When CaZnAl3 (I-4m2) is calculated with r2SCAN, the avg. Bader vol. (Ca) is 14.8 Å³, the avg. Bader vol. (Zn) is 22.4 Å³ and the avg. Bader vol. (Al) is 20.0 Å³.